Simulation summary

Q: What does r2SCAN+U give for the (111) surface of Lu5Cu3O12 (Pc)?
A: The specific surface energy is 1.21 J/m2.

Q: What does r2SCAN+U give for CuLaO2 (P63/mmc)?
A: The calculated density is 5.36 g/cm3 and the formation energy with respect to competing phases is 4 meV/atom.